Computed values

tetragonal La2Ni3PtSi4 (space group P-4m2, tetragonal) / r²SCAN / energy above the ground-state hull 14 meV/atom / E_coh per atom 5.50 eV per atom / density of states at the Fermi energy 0.59 per eV per atom / Sommerfeld constant without mass enhancement 13.9 mJ/(mol K²) / crystallographic density Dx 7.64 g/cm³ / ΔEf with SOC -0.878 eV per atom
rhombohedral La3YO6 (space group R-3, rhombohedral) / r²SCAN, harmonic / ratio of the frequencies just above and just below the lowest phonon gap in r2SCAN (1 for a gapless spectrum) 1.09 / zero-point energy (r2SCAN) 50.0 meV/atom / phonon entropy at 298 K calculated with r2SCAN 242 J/(mol K)
orthorhombic Au4InSb3 (space group Cmmm, orthorhombic) / r²SCAN / energy above the ground-state hull 41 meV/atom / E_coh per atom 3.03 eV per atom / density of states at the Fermi energy 0.41 per eV per atom / Sommerfeld constant without mass enhancement 7.84 mJ/(mol K²) / crystallographic density Dx 11.42 g/cm³ / ΔEf with SOC -0.064 eV per atom
cubic RhIn2 (space group Fm-3m, cubic), in the AuIn2 lattice / PBEsol+DMFT / γ 4.407 mJ/(mol K²)